Simulation summary

When Sc2AlSi [Amm2] is calculated with r2SCAN meta-GGA, the crystallographic density Dx is 3.07 g cm⁻³, the energy relative to the most stable decomposition products is 52 meV/atom and the DOS(EF) is 0.58 per eV per atom.

When CuHg2AlTe4 [Pmn2_1] is calculated with r2SCAN meta-GGA, the crystallographic density Dx is 6.67 g cm⁻³, the energy relative to the most stable decomposition products is 9 meV/atom and the cohesive energy is 2.49 eV per atom.

When RbAlSn2Ge3 [P4_2/mmc] is calculated with r2SCAN meta-GGA, the crystallographic density Dx is 4.56 g cm⁻³, the cohesive energy is 3.28 eV per atom and the DOS(EF) is 0.126 per eV per atom.

When VPd3 [Pm-3m] is calculated with r2SCAN meta-GGA, the crystallographic density Dx is 10.52 g cm⁻³, the energy relative to the most stable decomposition products is 8 meV/atom and the cohesive energy is 4.51 eV per atom.

We ran HSE06 hybrid DFT on MgIn2GeN4 [I-42m] and found that its crystallographic density Dx is 5.877 g cm⁻³, its mean NN distance is 1.972 Å, its lattice constant a is 4.831 Å, its length of lattice vector c is 9.264 Å and its ⟨d⟩ from the Ge site to its 4 NNs is 1.875 Å.

We ran r2SCAN meta-GGA on Ca3MgSb3 [R3c] and found that its crystallographic density Dx is 4.20 g cm⁻³, its energy relative to the most stable decomposition products is 124 meV/atom, its cohesive energy is 3.19 eV per atom and its DOS(EF) is 0.76 per eV per atom.

When amorphous Ta57La43 oxide is calculated with r²SCAN+rVV10 (remark: a learned potential made the glass), the mass density ρm is 7.25 g cm⁻³.

We ran r2SCAN meta-GGA on Mn5Co3 [Cmmm] and found that its crystallographic density Dx is 7.65 g cm⁻³, its energy relative to the most stable decomposition products is 53 meV/atom, its cohesive energy is 3.94 eV per atom and its DOS(EF) is 0.25 per eV per atom.

When PdS2 [P2_1/c] is calculated with r²SCAN+rVV10, the crystallographic density Dx is 4.94 g cm⁻³, the energy relative to the most stable decomposition products is -28 meV/atom and the cohesive energy is 3.87 eV per atom. Measurements on PdS2 (orthorhombic, Pbca) find a density of 4.71 g/cm³.

When a-Si29.1Mg11.3O39.3N20.2 is calculated with a learned potential, the dens. is 2.706 g cm⁻³, the atomic number density is 81.230 atoms/nm³ and the average cation coordination number is 4.198.

When TbRhIn [P-62m] is calculated with r2SCAN meta-GGA, the crystallographic density Dx is 9.87 g cm⁻³, the energy relative to the most stable decomposition products is 6 meV/atom and the DOS(EF) is 0.60 per eV per atom.

When Ni4SiO7 [P63] is calculated with r²SCAN+U, the crystallographic density Dx is 5.25 g cm⁻³ and the energy relative to the most stable decomposition products is 39 meV/atom.

We ran r2SCAN meta-GGA on ScGeTe3 [R-3] and found that its crystallographic density Dx is 5.10 g cm⁻³ and its cohesive energy is 3.72 eV per atom.

When LaAg3Sb2S6 [R3] is calculated with r²SCAN+rVV10, the crystallographic density Dx is 4.58 g cm⁻³, the energy relative to the most stable decomposition products is 103 meV/atom and the cohesive energy is 3.77 eV per atom.

We ran r²SCAN+rVV10 on Sr2B2N3I [P21] and found that its crystallographic density Dx is 3.62 g cm⁻³, its energy relative to the most stable decomposition products is 114 meV/atom and its cohesive energy is 5.42 eV per atom.

When Ti3Zn [I4/mmm] is calculated with r2SCAN meta-GGA, the crystallographic density Dx is 5.36 g cm⁻³.